Calculated properties

## CsPaGeO$_{5}$ (C2/c, No. 15)
r²SCAN shifted to the HSE06 gap with spin–orbit coupling results
direct optical absorption onset E$_{onset}$ at 1 μm⁻¹: 5.07 eV
computed E$_{onset}$ − E$_{g}$: 0.33 eV
direct optical absorption onset E$_{onset}$ at 10 μm⁻¹: 5.70 eV
direct absorption coefficient at 589 nm: 0.00 per μm
ideal solar cell efficiency η (thickness L = 0.5 μm, direct absorption): 0.0 %

## Sc4TiN4 (I4/m)
DFT-r2SCAN results
NN Sc–N separation: 2.13 Å
NN Ti–N separation: 2.14 Å